DFT results

When ZnMnCr2F8 [No. 12] is calculated with r2SCAN+U, the isochoric heat capacity C_V at T = 50 K is 52 J/(mol K), the isochoric heat capacity C_V at T = 100 K is 133 J/(mol K), the isochoric heat capacity C_V at T = 200 K is 223 J/(mol K), the isochoric heat capacity C_V at T = 298 K is 258 J/(mol K), the isochoric heat capacity C_V at T = 600 K is 288 J/(mol K) and the isochoric heat capacity C_V at T = 1000 K is 295 J/(mol K). When YScIrO6 [No. 163] is calculated with r²SCAN, the isochoric heat capacity C_V at T = 50 K is 25.2 J/(mol K), the isochoric heat capacity C_V at T = 100 K is 66.6 J/(mol K), the isochoric heat capacity C_V at T = 200 K is 134.1 J/(mol K), the isochoric heat capacity C_V at T = 298 K is 171.0 J/(mol K), the isochoric heat capacity C_V at T = 600 K is 207.9 J/(mol K) and the isochoric heat capacity C_V at T = 1000 K is 217.8 J/(mol K). We ran r2SCAN+rVV10 on Ca2CdAs2 [Cmc21] and found that its isochoric heat capacity C_V at T = 50 K is 42.5 J/(mol K), its isochoric heat capacity C_V at T = 100 K is 87.0 J/(mol K), its isochoric heat capacity C_V at T = 200 K is 113.0 J/(mol K), its isochoric heat capacity C_V at T = 298 K is 119.0 J/(mol K), its isochoric heat capacity C_V at T = 600 K is 123.5 J/(mol K) and its isochoric heat capacity C_V at T = 1000 K is 124.0 J/(mol K). When Cs2SiS3 [No. 12] is calculated with r2SCAN+rVV10, the isochoric heat capacity C_V at T = 50 K is 62.4 J/(mol K), the isochoric heat capacity C_V at T = 100 K is 93.6 J/(mol K), the isochoric heat capacity C_V at T = 200 K is 121.8 J/(mol K), the isochoric heat capacity C_V at T = 298 K is 134.4 J/(mol K), the isochoric heat capacity C_V at T = 600 K is 145.2 J/(mol K) and the isochoric heat capacity C_V at T = 1000 K is 148.2 J/(mol K). When BaZnTiSe4 [No. 125] is calculated with r2SCAN+rVV10, the isochoric heat capacity C_V at T = 50 K is 71.4 J/(mol K), the isochoric heat capacity C_V at T = 100 K is 121.1 J/(mol K), the isochoric heat capacity C_V at T = 200 K is 154.7 J/(mol K), the isochoric heat capacity C_V at T = 298 K is 164.5 J/(mol K), the isochoric heat capacity C_V at T = 600 K is 172.2 J/(mol K) and the isochoric heat capacity C_V at T = 1000 K is 173.6 J/(mol K). We ran r2SCAN+rVV10 on BaAu2SiTe4 [No. 23] and found that its isochoric heat capacity C_V at T = 50 K is 112.0 J/(mol K), its isochoric heat capacity C_V at T = 100 K is 155.2 J/(mol K), its isochoric heat capacity C_V at T = 200 K is 183.2 J/(mol K), its isochoric heat capacity C_V at T = 298 K is 191.2 J/(mol K), its isochoric heat capacity C_V at T = 600 K is 197.6 J/(mol K) and its isochoric heat capacity C_V at T = 1000 K is 198.4 J/(mol K). When Ba3Te2O9 [R-3c] is calculated with r²SCAN, the isochoric heat capacity C_V at T = 50 K is 73 J/(mol K), the isochoric heat capacity C_V at T = 100 K is 141 J/(mol K), the isochoric heat capacity C_V at T = 200 K is 228 J/(mol K), the isochoric heat capacity C_V at T = 298 K is 276 J/(mol K), the isochoric heat capacity C_V at T = 600 K is 326 J/(mol K) and the isochoric heat capacity C_V at T = 1000 K is 340 J/(mol K). When C7H7MnN7O [Cc] is calculated with r2SCAN+rVV10, the isochoric heat capacity C_V at T = 50 K is 60 J/(mol K), the isochoric heat capacity C_V at T = 100 K is 126 J/(mol K), the isochoric heat capacity C_V at T = 200 K is 202 J/(mol K), the isochoric heat capacity C_V at T = 298 K is 260 J/(mol K), the isochoric heat capacity C_V at T = 600 K is 384 J/(mol K) and the isochoric heat capacity C_V at T = 1000 K is 465 J/(mol K). When BaIn2P2 [No. 11] is calculated with r2SCAN+rVV10, the isochoric heat capacity C_V at T = 50 K is 46.0 J/(mol K), the isochoric heat capacity C_V at T = 100 K is 81.5 J/(mol K), the isochoric heat capacity C_V at T = 200 K is 109.5 J/(mol K), the isochoric heat capacity C_V at T = 298 K is 117.0 J/(mol K), the isochoric heat capacity C_V at T = 600 K is 123.0 J/(mol K) and the isochoric heat capacity C_V at T = 1000 K is 124.0 J/(mol K). We ran r2SCAN+U on ZnVO3 [P-1] and found that its isochoric heat capacity C_V at T = 50 K is 12.5 J/(mol K), its isochoric heat capacity C_V at T = 100 K is 35.5 J/(mol K), its isochoric heat capacity C_V at T = 200 K is 73.0 J/(mol K), its isochoric heat capacity C_V at T = 298 K is 94.0 J/(mol K), its isochoric heat capacity C_V at T = 600 K is 115.0 J/(mol K) and its isochoric heat capacity C_V at T = 1000 K is 121.0 J/(mol K). We ran r2SCAN+rVV10 on Y2GeTe4 [No. 12] and found that its isochoric heat capacity C_V at T = 50 K is 91.7 J/(mol K), its isochoric heat capacity C_V at T = 100 K is 143.5 J/(mol K), its isochoric heat capacity C_V at T = 200 K is 165.9 J/(mol K), its isochoric heat capacity C_V at T = 298 K is 170.8 J/(mol K), its isochoric heat capacity C_V at T = 600 K is 173.6 J/(mol K) and its isochoric heat capacity C_V at T = 1000 K is 174.3 J/(mol K). When half-Heusler MgPtSb is calculated with r²SCAN, the isochoric heat capacity C_V at T = 50 K is 26.1 J/(mol K), the isochoric heat capacity C_V at T = 100 K is 50.4 J/(mol K), the isochoric heat capacity C_V at T = 200 K is 66.6 J/(mol K), the isochoric heat capacity C_V at T = 298 K is 71.1 J/(mol K), the isochoric heat capacity C_V at T = 600 K is 73.8 J/(mol K) and the isochoric heat capacity C_V at T = 1000 K is 74.4 J/(mol K). When AgTa2F12 [No. 2] is calculated with r2SCAN+rVV10, the isochoric heat capacity C_V at T = 50 K is 90 J/(mol K), the isochoric heat capacity C_V at T = 100 K is 176 J/(mol K), the isochoric heat capacity C_V at T = 200 K is 264 J/(mol K), the isochoric heat capacity C_V at T = 298 K is 308 J/(mol K), the isochoric heat capacity C_V at T = 600 K is 352 J/(mol K) and the isochoric heat capacity C_V at T = 1000 K is 366 J/(mol K). We ran r²SCAN on wurtzite-derived Zn3MoN4 and found that its isochoric heat capacity C_V at T = 50 K is 25.6 J/(mol K), its isochoric heat capacity C_V at T = 100 K is 67.2 J/(mol K), its isochoric heat capacity C_V at T = 200 K is 120.0 J/(mol K), its isochoric heat capacity C_V at T = 298 K is 149.6 J/(mol K), its isochoric heat capacity C_V at T = 600 K is 183.2 J/(mol K) and its isochoric heat capacity C_V at T = 1000 K is 193.6 J/(mol K). We ran r2SCAN+rVV10 on Ba4CaTe5 [No. 166] and found that its isochoric heat capacity C_V at T = 50 K is 149 J/(mol K), its isochoric heat capacity C_V at T = 100 K is 216 J/(mol K), its isochoric heat capacity C_V at T = 200 K is 240 J/(mol K), its isochoric heat capacity C_V at T = 298 K is 245 J/(mol K), its isochoric heat capacity C_V at T = 600 K is 248 J/(mol K) and its isochoric heat capacity C_V at T = 1000 K is 249 J/(mol K). We ran r²SCAN on Ca3Al2P4 [No. 15] and found that its isochoric heat capacity C_V at T = 50 K is 36.0 J/(mol K), its isochoric heat capacity C_V at T = 100 K is 104.4 J/(mol K), its isochoric heat capacity C_V at T = 200 K is 174.6 J/(mol K), its isochoric heat capacity C_V at T = 298 K is 198.9 J/(mol K), its isochoric heat capacity C_V at T = 600 K is 217.8 J/(mol K) and its isochoric heat capacity C_V at T = 1000 K is 222.3 J/(mol K). When Na5TaO5 [C2/c] is calculated with r²SCAN, the isochoric heat capacity C_V at T = 50 K is 35 J/(mol K), the isochoric heat capacity C_V at T = 100 K is 106 J/(mol K), the isochoric heat capacity C_V at T = 200 K is 189 J/(mol K), the isochoric heat capacity C_V at T = 298 K is 226 J/(mol K), the isochoric heat capacity C_V at T = 600 K is 260 J/(mol K) and the isochoric heat capacity C_V at T = 1000 K is 268 J/(mol K). We ran r²SCAN on η-Nb3Fe3N and found that its isochoric heat capacity C_V at T = 50 K is 25.2 J/(mol K), its isochoric heat capacity C_V at T = 100 K is 81.9 J/(mol K), its isochoric heat capacity C_V at T = 200 K is 133.7 J/(mol K), its isochoric heat capacity C_V at T = 298 K is 152.6 J/(mol K), its isochoric heat capacity C_V at T = 600 K is 168.0 J/(mol K) and its isochoric heat capacity C_V at T = 1000 K is 172.2 J/(mol K). When CaMg5As4 [No. 164] is calculated with r²SCAN, the isochoric heat capacity C_V at T = 50 K is 59 J/(mol K), the isochoric heat capacity C_V at T = 100 K is 144 J/(mol K), the isochoric heat capacity C_V at T = 200 K is 211 J/(mol K), the isochoric heat capacity C_V at T = 298 K is 231 J/(mol K), the isochoric heat capacity C_V at T = 600 K is 245 J/(mol K) and the isochoric heat capacity C_V at T = 1000 K is 248 J/(mol K). We ran r²SCAN on Zn3MnSe4 [No. 121] and found that its isochoric heat capacity C_V at T = 50 K is 67.2 J/(mol K), its isochoric heat capacity C_V at T = 100 K is 133.6 J/(mol K), its isochoric heat capacity C_V at T = 200 K is 178.4 J/(mol K), its isochoric heat capacity C_V at T = 298 K is 189.6 J/(mol K), its isochoric heat capacity C_V at T = 600 K is 196.8 J/(mol K) and its isochoric heat capacity C_V at T = 1000 K is 198.4 J/(mol K). When LaScGe2O7 [C2] is calculated with r²SCAN, the isochoric heat capacity C_V at T = 50 K is 33 J/(mol K), the isochoric heat capacity C_V at T = 100 K is 89 J/(mol K), the isochoric heat capacity C_V at T = 200 K is 164 J/(mol K), the isochoric heat capacity C_V at T = 298 K is 205 J/(mol K), the isochoric heat capacity C_V at T = 600 K is 251 J/(mol K) and the isochoric heat capacity C_V at T = 1000 K is 265 J/(mol K). When MnV2Se4 [No. 12] is calculated with r²SCAN, the isochoric heat capacity C_V at T = 50 K is 45.5 J/(mol K), the isochoric heat capacity C_V at T = 100 K is 109.2 J/(mol K), the isochoric heat capacity C_V at T = 200 K is 152.6 J/(mol K), the isochoric heat capacity C_V at T = 298 K is 163.8 J/(mol K), the isochoric heat capacity C_V at T = 600 K is 172.2 J/(mol K) and the isochoric heat capacity C_V at T = 1000 K is 173.6 J/(mol K). We ran r²SCAN on Ag3AsS4 (silver thioarsenate) [No. 31] and found that its isochoric heat capacity C_V at T = 50 K is 77.6 J/(mol K), its isochoric heat capacity C_V at T = 100 K is 125.6 J/(mol K), its isochoric heat capacity C_V at T = 200 K is 170.4 J/(mol K), its isochoric heat capacity C_V at T = 298 K is 184.8 J/(mol K), its isochoric heat capacity C_V at T = 600 K is 195.2 J/(mol K) and its isochoric heat capacity C_V at T = 1000 K is 198.4 J/(mol K). When LaCoN3 [No. 2] is calculated with r²SCAN, the isochoric heat capacity C_V at T = 50 K is 24.0 J/(mol K), the isochoric heat capacity C_V at T = 100 K is 49.5 J/(mol K), the isochoric heat capacity C_V at T = 200 K is 78.5 J/(mol K), the isochoric heat capacity C_V at T = 298 K is 94.0 J/(mol K), the isochoric heat capacity C_V at T = 600 K is 111.5 J/(mol K) and the isochoric heat capacity C_V at T = 1000 K is 118.5 J/(mol K). We ran r²SCAN on KLaTiO4 [P4/nmm] and found that its isochoric heat capacity C_V at T = 50 K is 26.6 J/(mol K), its isochoric heat capacity C_V at T = 100 K is 68.6 J/(mol K), its isochoric heat capacity C_V at T = 200 K is 118.3 J/(mol K), its isochoric heat capacity C_V at T = 298 K is 142.1 J/(mol K), its isochoric heat capacity C_V at T = 600 K is 164.5 J/(mol K) and its isochoric heat capacity C_V at T = 1000 K is 170.8 J/(mol K). We ran r²SCAN on ScTe (scandium monotelluride) [No. 194] and found that its isochoric heat capacity C_V at T = 50 K is 18.2 J/(mol K), its isochoric heat capacity C_V at T = 100 K is 35.4 J/(mol K), its isochoric heat capacity C_V at T = 200 K is 45.4 J/(mol K), its isochoric heat capacity C_V at T = 298 K is 47.8 J/(mol K), its isochoric heat capacity C_V at T = 600 K is 49.4 J/(mol K) and its isochoric heat capacity C_V at T = 1000 K is 49.6 J/(mol K). When ScGa2 [No. 74] is calculated with r²SCAN, the isochoric heat capacity C_V at T = 50 K is 20.4 J/(mol K), the isochoric heat capacity C_V at T = 100 K is 48.0 J/(mol K), the isochoric heat capacity C_V at T = 200 K is 66.0 J/(mol K), the isochoric heat capacity C_V at T = 298 K is 70.8 J/(mol K), the isochoric heat capacity C_V at T = 600 K is 73.8 J/(mol K) and the isochoric heat capacity C_V at T = 1000 K is 74.4 J/(mol K). We ran r²SCAN on InIrO4 [No. 14] and found that its isochoric heat capacity C_V at T = 50 K is 16.8 J/(mol K), its isochoric heat capacity C_V at T = 100 K is 45.0 J/(mol K), its isochoric heat capacity C_V at T = 200 K is 86.4 J/(mol K), its isochoric heat capacity C_V at T = 298 K is 111.0 J/(mol K), its isochoric heat capacity C_V at T = 600 K is 137.4 J/(mol K) and its isochoric heat capacity C_V at T = 1000 K is 145.2 J/(mol K). When La3FeInS7 [No. 173] is calculated with r²SCAN, the isochoric heat capacity C_V at T = 50 K is 89 J/(mol K), the isochoric heat capacity C_V at T = 100 K is 182 J/(mol K), the isochoric heat capacity C_V at T = 200 K is 257 J/(mol K), the isochoric heat capacity C_V at T = 298 K is 278 J/(mol K), the isochoric heat capacity C_V at T = 600 K is 294 J/(mol K) and the isochoric heat capacity C_V at T = 1000 K is 298 J/(mol K). We ran r²SCAN on Na2MnTiS4 [P2/m] and found that its isochoric heat capacity C_V at T = 50 K is 40.8 J/(mol K), its isochoric heat capacity C_V at T = 100 K is 111.2 J/(mol K), its isochoric heat capacity C_V at T = 200 K is 168.8 J/(mol K), its isochoric heat capacity C_V at T = 298 K is 184.8 J/(mol K), its isochoric heat capacity C_V at T = 600 K is 196.0 J/(mol K) and its isochoric heat capacity C_V at T = 1000 K is 198.4 J/(mol K). When NaSr4Sb3O12 [No. 14] is calculated with r²SCAN, the isochoric heat capacity C_V at T = 50 K is 74 J/(mol K), the isochoric heat capacity C_V at T = 100 K is 190 J/(mol K), the isochoric heat capacity C_V at T = 200 K is 332 J/(mol K), the isochoric heat capacity C_V at T = 298 K is 400 J/(mol K), the isochoric heat capacity C_V at T = 600 K is 468 J/(mol K) and the isochoric heat capacity C_V at T = 1000 K is 488 J/(mol K). When SrIrCl6 [No. 15] is calculated with r2SCAN+rVV10, the isochoric heat capacity C_V at T = 50 K is 63.2 J/(mol K), the isochoric heat capacity C_V at T = 100 K is 121.6 J/(mol K), the isochoric heat capacity C_V at T = 200 K is 170.4 J/(mol K), the isochoric heat capacity C_V at T = 298 K is 184.8 J/(mol K), the isochoric heat capacity C_V at T = 600 K is 196.0 J/(mol K) and the isochoric heat capacity C_V at T = 1000 K is 198.4 J/(mol K).